Simulation summary

CaVO2 [R-3m]
functional: Boltzmann equation in r2SCAN+U
remark: without scattering by spins
lattice thermal conductivity anisotropy κ_max/κ_min at 300 K (r2SCAN+U, BTE): 1.23
minimum over directions of the lattice thermal conductivity κ_l at 300 K from Boltzmann transport using r2SCAN with a Hubbard U correction: 26.99 W/(m·K)
average κ_lat (r2SCAN+U, 300 K): 31.05 W/(m·K)